Calculated properties

bilayer of GaSiTe₃ | r2SCAN+rVV10 (remark: this method failed a lab check: work of separation) | reversible work of separation per unit interface area: 0.272 J/m^2
interface between sodium (110) and yttrium fluoride (111) | r2SCAN+rVV10 (remark: this method failed a lab check: a work of adhesion's change between two substrates) | interfacial cleavage energy: 0.43 J/m^2 | min(W_sep, 2γ_metal): 0.43 J/m^2 | wetting angle: 50 deg